{"compound": "Al4BNP4", "space_group": "R3m", "method": "PBEsol", "cell volume V (hexagonal axes) [Å³]": 493.2, "number of atoms in the cell": 30, "volume per atom [Å³]": 16.44}
{"compound": "SrZnB2O5", "space_group": "C2", "method": "PBEsol", "cell volume V (Z = 2) [Å³]": 211.4}